formula  space group  theory  result
AgCo8NiPt2  #10  GGA-PBEsol  cell volume V 142.2 Å³; number of atoms in the cell 12
Br6CrCs2Mg  #12  r2SCAN+U+rVV10  cell volume V 1255 Å³; number of atoms in the cell 40; volume per atom 31.38 Å³
BiSbSnTe4  #160  rev-vdW-DF2  cell volume V (hexagonal axes) 700.4 Å³; number of formula units Z 3; volume per atom 33.35 Å³
EuLi4P2  #166  r²SCAN  cell volume V (hexagonal axes, 21 atoms) 360.6 Å³
Hf2GeSiO8  C2  GGA-PBEsol  cell volume V 570.0 Å³; number of formula units Z 2
K2CaSnO4  Pbcm  r2SCAN+rVV10  cell volume V (Z = 4) 467.5 Å³; volume per atom 14.61 Å³
Al3Pt2Y  #191  DFT-LDA  cell volume V (Z = 1) 101.4 Å³
NbO4Tl  #13  HSE12s+SOC  cell volume V (Z = 2) 149.7 Å³; volume per atom 12.47 Å³